DFT results

crystal; symmetry; functional; conventional cell volume [Å³]; number of atoms in the cell
Be2(H2PO2)3(OH); C2; DFT-PBE; 663.1; 38